HSE predicts that a (010)-oriented surface of NbAgRb2S4 (Fddd, #70) (top layer 2 S, then Rb2AgNb, from the bulk band edges) has a surface ionization potential of 6.02 eV. HSE gives a (110)-oriented surface of InMg2AgSe4 (Cm, #8) (top layer Ag, then Se, from the bulk band edges) a surface ionization potential of 5.66 eV. r²SCAN predicts that a (011)-oriented surface of CuLaS2 (P21/c, #14) (top layer Cu, then S, from the bulk band edges) has a surface ionization potential of 4.83 eV. r²SCAN gives a (102)-oriented surface of Ga2ZnGeP4 (I-42m, #121) a surface ionization potential of 5.49 eV.